Simulation summary

crystal, space group, functional, r2SCAN electron-phonon coupling strength
Hf2Zr3Ir3, P63/mcm, linear response in r²SCAN, 0.83